At the r²SCAN+D4 level, Nb2Te2ICl5 in P2, monoclinic shows a unit cell volume (20 atoms) of 595.8 Å³.

At the hybrid DFT (HSE06) level, Ta6MoW4Ru in Imm2, orthorhombic shows a unit cell volume (Z = 2) of 396.2 Å³ and a volume per atom of 16.51 Å³.

According to DFT (r2SCAN), Ti2Ta4CN5 in P3m1, trigonal has a unit cell volume (Z = 1) of 127.2 Å³.

At the PBE+U level, RbNiRe2O8 in P-3 shows a unit cell volume (Z = 1) of 216.0 Å³.

At the MACE-MPA-0 (machine-learned potential) level, Li9Pb4 in P63/mmc, hexagonal shows a unit cell volume (26 atoms) of 534.1 Å³.

According to HSE12, LiAgZnIn in F-43m, cubic has a unit cell volume of 276.1 Å³ and a number of formula units Z of 4.

At the DFT (r2SCAN) level, Ba6RuPtPd8Au8 in P2, monoclinic shows a unit cell volume (24 atoms) of 515.6 Å³.

According to DFT-LDA, HfZrTiTeSe5 in P1, triclinic has a unit cell volume (9 atoms) of 210.6 Å³ and a volume per atom of 23.40 Å³.

According to SCAN, B1 BaSe has a unit cell volume (8 atoms) of 292.4 Å³ and a volume per atom of 36.55 Å³.

At the DFT (PBEsol) level, Ni3Au2AgPb2 in Amm2, orthorhombic shows a unit cell volume of 280.6 Å³, a number of formula units Z of 2 and a volume per atom of 17.54 Å³.

At the DFT (r2SCAN) level, ScHf4Ag2B8 in P3m1, trigonal shows a unit cell volume of 177.4 Å³, a number of formula units Z of 1 and a volume per atom of 11.83 Å³.

At the SevenNet-l3i5 (machine-learned potential) level, InAl3NSb3 in R3m, rhombohedral shows a unit cell volume (hexagonal axes) of 632.9 Å³ and a number of atoms in the cell of 24.